Computed values

| compound | space group | theory | result |
|---|---|---|---|
| NaLuTe2 | P-3m1 | DFT (PBEsol) | unit cell volume 119.7 Å³; number of atoms in the cell 4 |
| PNO | I212121 | HSE06 hybrid DFT | unit cell volume 152.0 Å³; number of atoms in the cell 12; volume per atom 12.67 Å³ |
| PbSnS2 | Pmc21 | r²SCAN+rVV10 | unit cell volume (Z = 2) 201.7 Å³ |
| SnReS3Se | P3m1 | PBE+D3(BJ) | unit cell volume 121.4 Å³; number of atoms in the cell 6 |
| Be3SiAs2Se2 | P-4m2 | r2SCAN meta-GGA | unit cell volume (8 atoms) 144.7 Å³; volume per atom 18.09 Å³ |
| YScCr2B8 | P2/m | r2SCAN meta-GGA | unit cell volume 226.1 Å³; number of formula units Z 2; volume per atom 9.420 Å³ |
| CdI2-type PtSe2 | - | PBE+D3(BJ) | unit cell volume 59.35 Å³; number of atoms in the cell 3 |
| Ti2PdNiSi2 | P21/m | r2SCAN meta-GGA | unit cell volume (12 atoms) 165.9 Å³ |
| Mg2V3Mo6N12 | P-31m | DFT (PBEsol) | unit cell volume (23 atoms) 223.8 Å³ |
| Cs2Pd3Se4 | Fmmm | r²SCAN+rVV10 | unit cell volume (Z = 4) 1015 Å³; volume per atom 28.20 Å³ |
| TiV5Ru6 | Immm | r2SCAN meta-GGA | unit cell volume (24 atoms) 326.2 Å³; volume per atom 13.59 Å³ |
| Cd2MgSeTe2 | C2 | optPBE-vdW | unit cell volume (Z = 2) 347.0 Å³ |
| SnZnO2 | P3m1 | DFT (PBEsol) | unit cell volume 177.7 Å³; number of formula units Z 3; volume per atom 14.81 Å³ |
| Hf4ZrN5 | I4/mmm | r2SCAN meta-GGA | unit cell volume (20 atoms) 231.9 Å³; volume per atom 11.60 Å³ |
| V2SiO7 | Pa-3 | r2SCAN meta-GGA | unit cell volume 540.4 Å³; number of formula units Z 4; volume per atom 13.51 Å³ |
| CeRuTl | P4/nmm | r2SCAN meta-GGA | unit cell volume (6 atoms) 140.8 Å³ |